Computed values

compound	symmetry	theory	result
MoRh2Pd	Pmmn	r2SCAN	interband imaginary permittivity ε″ at 0.5 eV 90; interband imaginary permittivity ε″ at 0.75 eV 76; interband imaginary permittivity ε″ at 1 eV 55; interband imaginary permittivity ε″ at 1.25 eV 54; interband imaginary permittivity ε″ at 1.5 eV 46; interband imaginary permittivity ε″ at 2 eV 49
W2Ir2PtB5	Imm2	r2SCAN	interband imaginary permittivity ε″ at 3 eV 19; interband imaginary permittivity ε″ at 5 eV 11